First-principles data

1. PtHg2 in P4/mmm: r²SCAN0 Debye temperature θD 185 K; vs experiment: Debye temperature 167 K (tetragonal, from recoil-free fraction, two-phase HgPt + Hg2Pt sample, 199Hg Mössbauer spectroscopy)
2. rock-salt EuTe in Fm-3m: HSE06+D3 Debye temperature θD 200 K; vs experiment: Debye temperature 189 K (NaCl type, from elastic constants)